Calculations on InSiSe$_{3}$ in P-31m with MPB, on r²SCAN+rVV10 with the gap of HSE06 (remark: the shortest wavelength that was tried) yield a short-wavelength limit of anomalous group-velocity dispersion in a waveguide of 842 nm.